DFT results

At the r2SCAN+SOC level, electron carriers in PtF$_{4}$ (space group Fdd2) (remark: The electrons are so heavy that they may hop rather than move in bands, which the calculation assumes) shows a highest power factor over relaxation time (300 K) of 15 ×10¹⁰ W/(m K² s), a highest power factor over relaxation time (600 K) of 19 ×10¹⁰ W/(m K² s) and a highest power factor over relaxation time (900 K) of 18 ×10¹⁰ W/(m K² s). According to r2SCAN+SOC, electron carriers in AlSr$_{3}$As$_{3}$ (space group Cmce) has a highest power factor over relaxation time (300 K) of 3.9 ×10¹⁰ W/(m K² s), a highest power factor over relaxation time (600 K) of 12 ×10¹⁰ W/(m K² s) and a highest power factor over relaxation time (900 K) of 21 ×10¹⁰ W/(m K² s).